Simulation summary

At the r2SCAN+rVV10 with HSE06 band edges level, N_S in Sn2TeS3 (C2/m, #12) (most favourable growth environment for this defect, position 4i, (x, y, z) = (0.03, 0, 0.83)) shows a defect formation energy of the +1 charge state for EF at the valence band edge of 2.18 eV and a defect formation energy of the -1 charge state for EF at the valence band edge of 3.53 eV.
At the r2SCAN with HSE06 band edges level, V_Bi in Bi2CaO4 (C2/m, #12) (at the allowed chemical potentials that minimize its formation energy) shows a defect formation energy of the +1 charge state for EF at the valence band edge of 2.88 eV, a defect formation energy of the 0 charge state for EF at the valence band edge of 3.64 eV and a defect formation energy of the -3 charge state for EF at the valence band edge of 7.18 eV.
According to r2SCAN with HSE06 band edges, H_i in AgLa3SiSe7 (P63, #173) (at the allowed chemical potentials that minimize its formation energy) has a defect formation energy of the +1 charge state for EF at the valence band edge of 0.70 eV and a defect formation energy of the -1 charge state for EF at the valence band edge of 2.98 eV.
At the r2SCAN with HSE06 band edges level, As_i in anatase titanium dioxide (I41/amd, #141) (at the allowed chemical potentials that minimize its formation energy) (remark: further charges may be stable) shows a defect formation energy of the +5 charge state for EF at the valence band edge of -11.09 eV and a defect formation energy of the +3 charge state for EF at the valence band edge of -5.29 eV.
At the r2SCAN+rVV10 with HSE06 band edges level, Se_i in In2Zn3Se6 (R3, #146) (at the allowed chemical potentials that minimize its formation energy) shows a defect formation energy of the -1 charge state for EF at the valence band edge of 4.62 eV and a defect formation energy of the -2 charge state for EF at the valence band edge of 6.48 eV.
According to r2SCAN with HSE06 band edges, F_O in Y3Ga5O12 garnet (at the allowed chemical potentials that minimize its formation energy) has a defect formation energy of the +1 charge state for EF at the valence band edge of -2.84 eV and a defect formation energy of the -1 charge state for EF at the valence band edge of 7.44 eV.
According to r2SCAN with HSE06 band edges, V_Cd in GaCd2AgS4 (I-42m, #121) (at the allowed chemical potentials that minimize its formation energy) (remark: further charges may be stable) has a defect formation energy of the +4 charge state for EF at the valence band edge of 2.48 eV, a defect formation energy of the +3 charge state for EF at the valence band edge of 1.84 eV, a defect formation energy of the +2 charge state for EF at the valence band edge of 1.60 eV, a defect formation energy of the +1 charge state for EF at the valence band edge of 2.38 eV, a defect formation energy of the 0 charge state for EF at the valence band edge of 2.35 eV and a defect formation energy of the -1 charge state for EF at the valence band edge of 2.76 eV.
According to r2SCAN with HSE06 band edges, Ta_Ti in h-barium titanate (lattice site 2a (0 0 0), growth environment most favourable for its incorporation) (remark: further charges may be stable; The perfect crystal gains by a distortion that a defect or a carrier set off in another calculation, so it is probably unstable at 0 K, and these numbers are for the undistorted form) has a defect formation energy of the +1 charge state for EF at the valence band edge of -3.03 eV.
At the r2SCAN with HSE06 band edges level, Al_In in AlInP2 (P-4m2, #115) (at the allowed chemical potentials that minimize its formation energy) shows a defect formation energy of the 0 charge state for EF at the valence band edge of 0.00 eV.
At the r2SCAN+rVV10 with HSE06 band edges level, V_Te in smirnite (Bi2O5Te) (at the allowed chemical potentials that minimize its formation energy) (remark: further charges may be stable) shows a defect formation energy of the +2 charge state for EF at the valence band edge of 2.41 eV, a defect formation energy of the +1 charge state for EF at the valence band edge of 3.64 eV, a defect formation energy of the 0 charge state for EF at the valence band edge of 5.13 eV, a defect formation energy of the -1 charge state for EF at the valence band edge of 6.40 eV, a defect formation energy of the -2 charge state for EF at the valence band edge of 8.01 eV and a defect formation energy of the -4 charge state for EF at the valence band edge of 11.17 eV.
According to r2SCAN with HSE06 band edges, Sb_Sn in AgSnO5As (C2/c, #15) (chemical potentials set by the host's decomposition products) (remark: further charges may be stable) has a defect formation energy of the +1 charge state for EF at the valence band edge of -1.42 eV.
At the r2SCAN+rVV10 with HSE06 band edges level, Sr_Cs in vacancy-ordered double perovskite cesium tellurium iodide (chemical potentials set by the host's decomposition products) (remark: further charges may be stable) shows a defect formation energy of the +1 charge state for EF at the valence band edge of 0.22 eV, a defect formation energy of the 0 charge state for EF at the valence band edge of 1.62 eV and a defect formation energy of the -1 charge state for EF at the valence band edge of 3.82 eV.